| crystal | space group | method | result |
|---|---|---|---|
| rhombohedral In5Sb4Bi | R3m | DFT (PBEsol) | volume of the conventional unit cell (hexagonal axes) 1059 Å³; number of formula units Z 3 |
| orthorhombic GaTeI | Pnnm | r2SCAN+rVV10 | volume of the conventional unit cell 416.0 Å³; number of atoms in the cell 12 |